DFT results

r2SCAN meta-GGA run on PdPt₃Sc₄ [P4/mmm] finished: σ_abs/V for a small spherical nanoparticle in water at λ = 400–700 nm = 33 μm²/μm³, σ_abs/V for a small spherical nanoparticle in water at λ = 700–1350 nm = 5.4 μm²/μm³
r2SCAN+rVV10 run on Bi₄Ca₃Zn₂ [C2/m] finished: σ_abs/V for a small spherical nanoparticle in water at λ = 400–700 nm = 7.9 μm²/μm³, σ_abs/V for a small spherical nanoparticle in water at λ = 700–1350 nm = 3.5 μm²/μm³